{"compound": "TaCuO3", "space_group": "Pnma", "system": "conduction-band electrons", "method": "r²SCAN with spin–orbit coupling", "remark": "The undoped crystal's own electrons and holes change the coefficient by 10 μV/K or more up to 10¹⁹ per cm³ at 900 K, and the second set's often at heavier doping and lower temperature too. Those values hang on the gap, and on giving electrons and holes the same relaxation time. r2SCAN usually makes a gap too narrow. HSE06 gives these bands a gap of 2.03 eV", "Seebeck coefficient at 900 K (doping 1e+18 per cm³) [μV/K]": -551, "Seebeck coefficient at 900 K (doping 1e+19 per cm³) [μV/K]": -530, "Seebeck coefficient at 900 K (doping 1e+20 per cm³) [μV/K]": -365, "Seebeck coefficient at 900 K (doping 1e+21 per cm³) [μV/K]": -176}
{"compound": "Bi2Pd4Zr3Sb2", "space_group": "I-42m", "system": "hole carriers", "method": "r²SCAN with spin–orbit coupling", "remark": "The undoped crystal's own electrons and holes change the coefficient by 10 μV/K or more up to 10¹⁸ per cm³ at 600 K and up to 10¹⁹ at 900 K, and the second set's often at heavier doping and lower temperature too. Those values, of which some even have their sign reversed, hang on the gap, and on giving electrons and holes the same relaxation time. HSE06 gives these bands a gap of 0.78 eV", "Seebeck coefficient at 900 K (doping 1e+18 per cm³) [μV/K]": -28, "Seebeck coefficient at 900 K (doping 1e+19 per cm³) [μV/K]": 344, "Seebeck coefficient at 900 K (doping 1e+20 per cm³) [μV/K]": 345, "Seebeck coefficient at 900 K (doping 1e+21 per cm³) [μV/K]": 160}
{"compound": "monoclinic Ga2Se3", "system": "hole carriers", "method": "HSE06 with spin–orbit coupling", "Seebeck coefficient at 900 K (doping 1e+18 per cm³) [μV/K]": 678, "Seebeck coefficient at 900 K (doping 1e+19 per cm³) [μV/K]": 480, "Seebeck coefficient at 900 K (doping 1e+20 per cm³) [μV/K]": 288, "Seebeck coefficient at 900 K (doping 1e+21 per cm³) [μV/K]": 124}
{"compound": "CaSr2P4", "space_group": "Fdd2", "system": "hole carriers", "method": "r²SCAN with spin–orbit coupling", "remark": "The undoped crystal's own electrons and holes change the coefficient by 10 μV/K or more up to 10¹⁸ per cm³ at 900 K, and the second set's often at heavier doping and lower temperature too. Those values hang on the gap, and on giving electrons and holes the same relaxation time. r2SCAN usually makes a gap too narrow. HSE06 gives these bands a gap of 1.50 eV", "Seebeck coefficient at 900 K (doping 1e+18 per cm³) [μV/K]": 312, "Seebeck coefficient at 900 K (doping 1e+19 per cm³) [μV/K]": 562, "Seebeck coefficient at 900 K (doping 1e+20 per cm³) [μV/K]": 371, "Seebeck coefficient at 900 K (doping 1e+21 per cm³) [μV/K]": 174}
{"compound": "Sr2GeO4", "space_group": "Fddd", "system": "conduction-band electrons", "method": "r²SCAN with spin–orbit coupling", "Seebeck coefficient at 900 K (doping 1e+18 per cm³) [μV/K]": -523, "Seebeck coefficient at 900 K (doping 1e+19 per cm³) [μV/K]": -326, "Seebeck coefficient at 900 K (doping 1e+20 per cm³) [μV/K]": -147}
{"compound": "In2SeS2", "space_group": "P-3m1", "system": "electrons", "method": "HSE06 with spin–orbit coupling", "Seebeck coefficient at 900 K (doping 1e+18 per cm³) [μV/K]": -520, "Seebeck coefficient at 900 K (doping 1e+19 per cm³) [μV/K]": -375, "Seebeck coefficient at 900 K (doping 1e+20 per cm³) [μV/K]": -189, "Seebeck coefficient at 900 K (doping 1e+21 per cm³) [μV/K]": -61}
{"compound": "CaPdB2O6", "space_group": "R-3", "system": "hole carriers", "method": "r²SCAN with spin–orbit coupling", "Seebeck coefficient at 900 K (doping 1e+18 per cm³) [μV/K]": 857, "Seebeck coefficient at 900 K (doping 1e+19 per cm³) [μV/K]": 659, "Seebeck coefficient at 900 K (doping 1e+20 per cm³) [μV/K]": 460, "Seebeck coefficient at 900 K (doping 1e+21 per cm³) [μV/K]": 263}
{"compound": "Nb6Ba3Si4O26", "space_group": "P-62m", "system": "conduction-band electrons", "method": "HSE06 with spin–orbit coupling", "Seebeck coefficient at 900 K (doping 1e+18 per cm³) [μV/K]": -705, "Seebeck coefficient at 900 K (doping 1e+19 per cm³) [μV/K]": -506, "Seebeck coefficient at 900 K (doping 1e+20 per cm³) [μV/K]": -307, "Seebeck coefficient at 900 K (doping 1e+21 per cm³) [μV/K]": -115}
{"compound": "InZn4As3", "space_group": "R-3m", "system": "hole carriers", "method": "HSE06 with spin–orbit coupling", "Seebeck coefficient at 900 K (doping 1e+18 per cm³) [μV/K]": -18, "Seebeck coefficient at 900 K (doping 1e+19 per cm³) [μV/K]": -18, "Seebeck coefficient at 900 K (doping 1e+20 per cm³) [μV/K]": -15, "Seebeck coefficient at 900 K (doping 1e+21 per cm³) [μV/K]": 12}
{"compound": "Cu(C4H4N2)(SCN)", "space_group": "P21", "system": "conduction-band electrons", "method": "r²SCAN with spin–orbit coupling", "remark": "The undoped crystal's own electrons and holes change the coefficient by 10 μV/K or more up to 10¹⁸ per cm³ at 900 K, and the second set's often at heavier doping and lower temperature too. Those values hang on the gap, and on giving electrons and holes the same relaxation time. r2SCAN usually makes a gap too narrow. HSE06 gives these bands a gap of 2.49 eV; The electrons are so heavy that they may hop rather than move in bands, which the calculation assumes", "Seebeck coefficient at 900 K (doping 1e+19 per cm³) [μV/K]": -610, "Seebeck coefficient at 900 K (doping 1e+20 per cm³) [μV/K]": -419, "Seebeck coefficient at 900 K (doping 1e+21 per cm³) [μV/K]": -217}
{"compound": "AlGa2La3O9", "space_group": "P-3m1", "system": "conduction-band electrons", "method": "HSE06 with spin–orbit coupling", "Seebeck coefficient at 900 K (doping 1e+18 per cm³) [μV/K]": -601, "Seebeck coefficient at 900 K (doping 1e+19 per cm³) [μV/K]": -404, "Seebeck coefficient at 900 K (doping 1e+20 per cm³) [μV/K]": -213, "Seebeck coefficient at 900 K (doping 1e+21 per cm³) [μV/K]": -76}
{"compound": "Mo2ZnO7", "space_group": "P21", "system": "conduction-band electrons", "method": "HSE06 with spin–orbit coupling", "Seebeck coefficient at 900 K (doping 1e+18 per cm³) [μV/K]": -814, "Seebeck coefficient at 900 K (doping 1e+19 per cm³) [μV/K]": -616, "Seebeck coefficient at 900 K (doping 1e+20 per cm³) [μV/K]": -417, "Seebeck coefficient at 900 K (doping 1e+21 per cm³) [μV/K]": -218}
{"compound": "SnCsSe3", "space_group": "P-1", "system": "hole carriers", "method": "HSE06 with spin–orbit coupling", "Seebeck coefficient at 900 K (doping 1e+18 per cm³) [μV/K]": 764, "Seebeck coefficient at 900 K (doping 1e+19 per cm³) [μV/K]": 566, "Seebeck coefficient at 900 K (doping 1e+20 per cm³) [μV/K]": 368, "Seebeck coefficient at 900 K (doping 1e+21 per cm³) [μV/K]": 173}
{"compound": "TlC3H2Se", "space_group": "P-1", "system": "conduction-band electrons", "method": "r²SCAN with spin–orbit coupling", "Seebeck coefficient at 900 K (doping 1e+18 per cm³) [μV/K]": -678, "Seebeck coefficient at 900 K (doping 1e+19 per cm³) [μV/K]": -481, "Seebeck coefficient at 900 K (doping 1e+20 per cm³) [μV/K]": -291, "Seebeck coefficient at 900 K (doping 1e+21 per cm³) [μV/K]": -123}
{"compound": "ScY5N6", "space_group": "C2/m", "system": "hole carriers", "method": "r²SCAN with spin–orbit coupling", "remark": "The undoped crystal's own electrons and holes change the coefficient by 10 μV/K or more up to 10¹⁸ per cm³ at 600 K and up to 10¹⁹ at 900 K, and the second set's often at heavier doping and lower temperature too. Those values, of which some even have their sign reversed, hang on the gap, and on giving electrons and holes the same relaxation time. r2SCAN usually makes a gap too narrow. HSE06 gives these bands a gap of 1.05 eV", "Seebeck coefficient at 900 K (doping 1e+18 per cm³) [μV/K]": -101, "Seebeck coefficient at 900 K (doping 1e+19 per cm³) [μV/K]": 264, "Seebeck coefficient at 900 K (doping 1e+20 per cm³) [μV/K]": 290, "Seebeck coefficient at 900 K (doping 1e+21 per cm³) [μV/K]": 137}
{"compound": "CuKS", "space_group": "Pnma", "system": "hole carriers", "method": "HSE06 with spin–orbit coupling", "Seebeck coefficient at 900 K (doping 1e+18 per cm³) [μV/K]": 753, "Seebeck coefficient at 900 K (doping 1e+19 per cm³) [μV/K]": 554, "Seebeck coefficient at 900 K (doping 1e+20 per cm³) [μV/K]": 355, "Seebeck coefficient at 900 K (doping 1e+21 per cm³) [μV/K]": 151}
{"compound": "Zn5SeS4", "space_group": "I-4m2", "system": "conduction-band electrons", "method": "r²SCAN with spin–orbit coupling", "Seebeck coefficient at 900 K (doping 1e+18 per cm³) [μV/K]": -423, "Seebeck coefficient at 900 K (doping 1e+19 per cm³) [μV/K]": -232, "Seebeck coefficient at 900 K (doping 1e+20 per cm³) [μV/K]": -84}
{"compound": "NiCs2F6", "space_group": "Fm-3m", "system": "conduction-band electrons", "method": "r²SCAN+U with spin–orbit coupling", "remark": "The electrons are so heavy that they may hop rather than move in bands, which the calculation assumes", "Seebeck coefficient at 900 K (doping 1e+18 per cm³) [μV/K]": -838, "Seebeck coefficient at 900 K (doping 1e+19 per cm³) [μV/K]": -639, "Seebeck coefficient at 900 K (doping 1e+20 per cm³) [μV/K]": -440, "Seebeck coefficient at 900 K (doping 1e+21 per cm³) [μV/K]": -239}
{"compound": "Ag2GeP2", "space_group": "I-42d", "system": "holes", "method": "r²SCAN with spin–orbit coupling", "remark": "The undoped crystal's own electrons and holes change the coefficient by 10 μV/K or more up to 10¹⁹ per cm³ at 300 K, up to 10¹⁹ at 600 K and up to 10²⁰ at 900 K, and the second set's often at heavier doping and lower temperature too. Those values, of which some even have their sign reversed, hang on the overlap, and on giving electrons and holes the same relaxation time. r2SCAN can close a real gap. HSE06 gives these bands a gap of 0.19 eV", "Seebeck coefficient at 900 K (doping 1e+18 per cm³) [μV/K]": -12, "Seebeck coefficient at 900 K (doping 1e+19 per cm³) [μV/K]": 16, "Seebeck coefficient at 900 K (doping 1e+20 per cm³) [μV/K]": 92}
{"compound": "MoRh2O6", "space_group": "P42/mnm", "system": "hole carriers", "method": "r²SCAN with spin–orbit coupling", "remark": "The undoped crystal's own electrons and holes change the coefficient by 10 μV/K or more up to 10²¹ per cm³ at 300 K, up to 10²¹ at 600 K and up to 10²¹ at 900 K, and the second set's often at heavier doping and lower temperature too. Those values, of which some even have their sign reversed, hang on the overlap, and on giving electrons and holes the same relaxation time. r2SCAN can close a real gap. HSE06 gives these bands a gap of 0.63 eV", "Seebeck coefficient at 900 K (doping 1e+18 per cm³) [μV/K]": -31, "Seebeck coefficient at 900 K (doping 1e+19 per cm³) [μV/K]": -31, "Seebeck coefficient at 900 K (doping 1e+20 per cm³) [μV/K]": -29, "Seebeck coefficient at 900 K (doping 1e+21 per cm³) [μV/K]": -14}
{"compound": "CuYCaSe2S", "space_group": "Cmcm", "system": "conduction-band electrons", "method": "HSE06 with spin–orbit coupling", "Seebeck coefficient at 900 K (doping 1e+18 per cm³) [μV/K]": -582, "Seebeck coefficient at 900 K (doping 1e+19 per cm³) [μV/K]": -384, "Seebeck coefficient at 900 K (doping 1e+20 per cm³) [μV/K]": -196, "Seebeck coefficient at 900 K (doping 1e+21 per cm³) [μV/K]": -62}
{"compound": "chalcopyrite AlAgSe2", "system": "conduction-band electrons", "method": "r²SCAN with spin–orbit coupling", "Seebeck coefficient at 900 K (doping 1e+18 per cm³) [μV/K]": -411, "Seebeck coefficient at 900 K (doping 1e+19 per cm³) [μV/K]": -221, "Seebeck coefficient at 900 K (doping 1e+20 per cm³) [μV/K]": -79}
{"compound": "PdMgF6", "space_group": "P-31c", "system": "conduction-band electrons", "method": "r²SCAN with spin–orbit coupling", "Seebeck coefficient at 900 K (doping 1e+18 per cm³) [μV/K]": -873, "Seebeck coefficient at 900 K (doping 1e+19 per cm³) [μV/K]": -674, "Seebeck coefficient at 900 K (doping 1e+20 per cm³) [μV/K]": -476, "Seebeck coefficient at 900 K (doping 1e+21 per cm³) [μV/K]": -278}
{"compound": "PtNa2C2", "space_group": "P-3m1", "system": "hole carriers", "method": "HSE06 with spin–orbit coupling", "Seebeck coefficient at 900 K (doping 1e+18 per cm³) [μV/K]": -74, "Seebeck coefficient at 900 K (doping 1e+19 per cm³) [μV/K]": 386, "Seebeck coefficient at 900 K (doping 1e+20 per cm³) [μV/K]": 355, "Seebeck coefficient at 900 K (doping 1e+21 per cm³) [μV/K]": 163}